Calculated properties

intermetallic MgHfPd3 (Cm, no. 8) by r2SCAN => energy of formation -0.69 eV per atom
Sn (100) coating on Y2SiO5 (001) by r²SCAN+rVV10 with HSE06 band edges => electron barrier 3.26 eV
CaSc3Ge4Te4 (P4mm) by r²SCAN+rVV10 => bulk modulus 58 GPa
indium gallium arsenide In2GaAs3 (I-4m2, no. 119) by r2SCAN => bulk modulus 61 GPa